Simulation summary

Task: estimate the HSE06 with spin–orbit coupling result for n-type conduction in Ge4Se3S [P-1, No. 2].
Answer: 300 K Seebeck coefficient when doped to 1e+18 carriers per cubic centimeter -535 μV/K, 300 K Seebeck coefficient when doped to 1e+19 carriers per cubic centimeter -342 μV/K, 300 K Seebeck coefficient when doped to 1e+20 carriers per cubic centimeter -174 μV/K and 300 K Seebeck coefficient when doped to 1e+21 carriers per cubic centimeter -43 μV/K

Task: estimate the r2SCAN with spin–orbit coupling result for electrons in K2MoO2S2 [C2/c].
Answer: 300 K Seebeck coefficient when doped to 1e+18 carriers per cubic centimeter -628 μV/K, 300 K Seebeck coefficient when doped to 1e+19 carriers per cubic centimeter -430 μV/K, 300 K Seebeck coefficient when doped to 1e+20 carriers per cubic centimeter -232 μV/K and 300 K Seebeck coefficient when doped to 1e+21 carriers per cubic centimeter -55 μV/K

Task: estimate the HSE06 with spin–orbit coupling result for n-type conduction in Al3YSrO7 [Cmm2, No. 35].
Answer: 300 K Seebeck coefficient when doped to 1e+18 carriers per cubic centimeter -393 μV/K, 300 K Seebeck coefficient when doped to 1e+19 carriers per cubic centimeter -203 μV/K and 300 K Seebeck coefficient when doped to 1e+20 carriers per cubic centimeter -63 μV/K

Q: What does r2SCAN with spin–orbit coupling give for hole carriers in Na3ScF6 (sodium hexafluoroscandate) [P21/c, No. 14] (remark: The holes are so heavy that they may hop rather than move in bands, which the calculation assumes)?
A: The 300 K Seebeck coefficient when doped to 1e+18 carriers per cubic centimeter is 886 μV/K, the 300 K Seebeck coefficient when doped to 1e+19 carriers per cubic centimeter is 688 μV/K, the 300 K Seebeck coefficient when doped to 1e+20 carriers per cubic centimeter is 489 μV/K and the 300 K Seebeck coefficient when doped to 1e+21 carriers per cubic centimeter is 290 μV/K.

Task: estimate the HSE06 with spin–orbit coupling result for n-type conduction in Ag2GeS3 [Cc, No. 9].
Answer: 300 K Seebeck coefficient when doped to 1e+18 carriers per cubic centimeter -287 μV/K, 300 K Seebeck coefficient when doped to 1e+19 carriers per cubic centimeter -117 μV/K and 300 K Seebeck coefficient when doped to 1e+20 carriers per cubic centimeter -32 μV/K

Task: estimate the HSE06 with spin–orbit coupling result for hole carriers in MgB7 (magnesium heptaboride) [Imma, No. 74].
Answer: 300 K Seebeck coefficient when doped to 1e+18 carriers per cubic centimeter 633 μV/K, 300 K Seebeck coefficient when doped to 1e+19 carriers per cubic centimeter 435 μV/K, 300 K Seebeck coefficient when doped to 1e+20 carriers per cubic centimeter 240 μV/K and 300 K Seebeck coefficient when doped to 1e+21 carriers per cubic centimeter 70 μV/K

Q: What does r2SCAN with spin–orbit coupling give for n-type conduction in WSe2 (tungsten diselenide) [P-6m2, No. 187] (remark: The undoped crystal's own electrons and holes change the coefficient by 10 μV/K or more up to 10¹⁸ per cm³ at 900 K, and the second set's often at heavier doping and lower temperature too. Those values hang on the gap, and on giving electrons and holes the same relaxation time. r2SCAN usually makes a gap too narrow. HSE06 gives these bands a gap of 1.42 eV)?
A: The 300 K Seebeck coefficient when doped to 1e+18 carriers per cubic centimeter is -516 μV/K, the 300 K Seebeck coefficient when doped to 1e+19 carriers per cubic centimeter is -320 μV/K, the 300 K Seebeck coefficient when doped to 1e+20 carriers per cubic centimeter is -153 μV/K and the 300 K Seebeck coefficient when doped to 1e+21 carriers per cubic centimeter is -70 μV/K.

Q: What does HSE06 with spin–orbit coupling give for hole carriers in CaHPO4·2H2O [Cc, No. 9] (remark: The holes are so heavy that they may hop rather than move in bands, which the calculation assumes)?
A: The 300 K Seebeck coefficient when doped to 1e+18 carriers per cubic centimeter is 794 μV/K, the 300 K Seebeck coefficient when doped to 1e+19 carriers per cubic centimeter is 595 μV/K, the 300 K Seebeck coefficient when doped to 1e+20 carriers per cubic centimeter is 397 μV/K and the 300 K Seebeck coefficient when doped to 1e+21 carriers per cubic centimeter is 199 μV/K.